Computed values

Crystal; Space group; System; Theory; Result
lithium barium strontium phosphide (Li4Ba2SrP4); Immm, No. 71; -; r2SCAN; "energy above the hull (EAH) 6 meV atom⁻¹; cohesive energy per atom 3.40 eV atom⁻¹; mass density 3.61 g/cc"
Zr2FeAl3 intermetallic; R-3m, No. 166; Ta-for-Zr substitution (Ta_{Zr}), 1-in-8 replacement; PBEsol+DMFT; "largest lasting magnetic moment of any d shell in the paramagnetic regime 1.383 μ_B; maximum equal-time d-shell moment 2.139 μ_B"
Ba7Ti(BO3)6; R-3, No. 148; -; r²SCAN shifted to the HSE06 gap; "direct absorption edge (α = 1 μm⁻¹) 4.38 eV; computed absorption onset relative to the band gap 0.02 eV; direct absorption edge (α = 10 μm⁻¹) 4.44 eV; direct contribution to the absorption coefficient at 589 nm 0.00 per μm; ideal solar conversion efficiency of a 0.5 micron thick PV cell without phonon-assisted absorption 0.0 %"
manganese scandium oxide (Mn3ScO6); Ibca, No. 73; -; r2SCAN; computed E_gap 0.9 eV
Zr2Zn2Sn intermetallic; Cmmm, No. 65; -; r2SCAN; "avg. Bader charge (Zr) 1.16 e; avg. Bader charge (Zn) -0.70 e; avg. Bader charge (Sn) -0.93 e"
Ac4Rh3 intermetallic; C2/m, No. 12; -; r2SCAN; "number of 6d electrons per actinium atom in filled states 2.0; occupied Ac 6d band centre relative to EF -2.17 eV; number of 5f electrons per actinium atom in filled states 0.3; occupied Ac 5f band centre relative to EF -2.17 eV; number of 4d electrons per rhodium atom in filled states 8.3; occupied Rh 4d band centre relative to EF -2.45 eV"
CaZn2Al2 intermetallic; I4/mmm, No. 139; -; WC; V/N 19 Å3/atom
Pb2Cd2SSe3; Pm; -; r2SCAN; formation energy from the elements -0.7 eV atom⁻¹
Pd4PtAg; Fddd; -; r²SCAN+SOC; "magnetic anisotropy energy density 4.22 MJ/m³; MAE 0.48 meV per magnetic atom; magnetic anisotropy field HK 53 T; magnetic hardness parameter κ 11.43; theoretical limit of the magnetic energy product (BH)_max 8 kJ/m³; spin magnetization 0.20 T"
Na2SbO(OH)5; P-1; -; r2SCAN; "number of 1s electrons per hydrogen atom in filled states 0.3; occupied H 1s band center relative to the valence band maximum -5.53 eV"
AcHBr2; P63/mmc, No. 194; -; r²SCAN+rVV10; formation energy from the elements -1.9 eV atom⁻¹
CuSb3(PO4)6; R3; at 600 K; r2SCAN; "median heat-carrier MFP 4.1 nm; median vg of heat-carrying phonons 2.8 km s⁻¹; median τph (heat carriers) 1.3 ps"